Calculations on As2SSe2 (C2/m, #12) with r2SCAN+rVV10 yield a nearest neighbours (As–S) of 2.31 Å and a nearest neighbours (As–Se) of 2.44 Å. Calculations on F(Se) in argyrodite Cu8Se6Si (Pmn21, #31) (Wyckoff position 2a (0, 0.5, 0.61)) with r2SCAN with HSE06 band edges (remark: By its imaginary polar vibration the perfect crystal would distort at 0 K, and these numbers are for the undistorted form) yield a transition level above valence band (+1/-1) of 1.16 eV and a transition level below conduction band (+1/-1) of 0.14 eV. With r2SCAN+U, we obtain for F3LiMn (Cc, #9) a volume of 11.1 Å³ per atom. With r²SCAN, we obtain for Al2B2In3N7 (I4mm, #107) a volume of 10.4 Å³ per atom. With r²SCAN, we obtain for Ca3Pt2Zn4 (C2/m, #12) a mean Bader charge (Ca) of 1.39 e, a mean Bader charge (Pt) of -1.58 e and a mean Bader charge (Zn) of -0.25 e. Calculations on Ge5Sn (P3m1, #156) (at 6 GPa) with GFN1-xTB (tight binding) yield a volume of 23.7 Å³ per atom. With r2SCAN+rVV10, we obtain for Rb2MgSe2 (Ibam) a quadrupole coupling size (Mg) of 2.88 MHz, a highest NQR line (Mg) of 0.864 MHz, a field gradient Vzz (Se) of -4.74 ×10²¹ V/m² and a field gradient's asymmetry (Se) of 0.17. Calculations on In3SbSe2 (I4/mmm) with r2SCAN+rVV10 yield an absorption of a small sphere in water (400 to 700 nm) of 13 μm²/μm³ and an absorption of a small sphere in water (700 to 1350 nm) of 9.7 μm²/μm³. Calculations on Lu3NbO7 (Cmcm, #63) (at the lattice parameters of La3NbO7) with r²SCAN yield a mean distance to the nearest neighbour of 2.152 Å and a mean distance from the Lu site to its first shell of neighbours of 2.495 Å. Calculations on FeNbRuZn (I-4m2, #119) with r²SCAN yield a reflectance (450 nm) of 55 %, a reflectance (550 nm) of 52 %, a reflectance (633 nm) of 55 % and a reflectance (650 nm) of 55 %. Calculations on Ge(Hg) in Ag2GeHgS4 (Pc, #7) with r2SCAN with HSE06 band edges (remark: further charges may be stable) yield an emission width at 300 K (hole capture at charge 0) of 0.34 eV. With r2SCAN+U, we obtain for TbCrO4 (terbium chromate(V)) (I4122, #98) a bulk modulus of 141 GPa. With r²SCAN, we obtain for Sc3Co4P4 (Immm) a mean Bader basin volume (Sc) of 9.7 Å³, a mean Bader basin volume (Co) of 11.5 Å³ and a mean Bader basin volume (P) of 17.2 Å³. Calculations on Ca2AgAu4Sn3 (P-4m2) with r²SCAN yield an interband ε2 (3 eV) of 9.5 and an interband ε2 (5 eV) of 5.5. With r²SCAN, we obtain for Ca2Ni (Cmcm, #63) a mean Bader basin volume (Ca) of 27.7 Å³ and a mean Bader basin volume (Ni) of 29.6 Å³. Calculations on Br3CdCl3PRb (P1, #1) with PBEsol yield a bulk modulus of 4 GPa. Calculations on HSY (P-6m2, #187) with r²SCAN yield a lattice thermal conductivity in its best direction at 300 K by the Boltzmann equation in r2SCAN of 31.08 W/(m K). With r2SCAN + SOC, we obtain for O9Sr3Ta2V (P-3m1, #164) a magnetic anisotropy constant of 0.039 MJ/m³ and a magnetic anisotropy energy of 0.047 meV per magnetic atom. Calculations on Ag2Mn3O12V3 (C2/c, #15) with r2SCAN+U yield a gap slope with pressure of -9.4 meV/GPa, a computed gap slope with log volume of 0.94 eV, a computed least direct gap slope with log volume of 0.77 eV, a log moment slope with log volume of -0.02 and a hydrostatic bulk modulus of 100 GPa. Calculations on AlGa4In (C2/m, #12) with r²SCAN yield a mean Bader charge (In) of 0.31 e, a mean Bader charge (Ga) of -0.28 e and a mean Bader charge (Al) of 0.81 e. Calculations on cubic MgAg (111) on a rhombohedral Sr2NBr (0001) substrate with r2SCAN+rVV10 (remark: this method failed a lab check: work of separation) yield a work of separation of 0.42 J/m². Calculations on CrIr2 (C2/m) with HISS yield a volume of 13.9 Å³ per atom. Calculations on conduction electrons in tellurite (tellurium dioxide) with HSE06 + SOC yield a highest power factor over relaxation time (300 K) of 3.5 ×10¹⁰ W/(m K² s), a highest power factor over relaxation time (600 K) of 9.2 ×10¹⁰ W/(m K² s) and a highest power factor over relaxation time (900 K) of 15 ×10¹⁰ W/(m K² s). With r²SCAN, we obtain for La4SiZn (F-43m, #216) a mean Bader basin volume (La) of 29.7 Å³, a mean Bader basin volume (Zn) of 30.6 Å³ and a mean Bader basin volume (Si) of 32.7 Å³.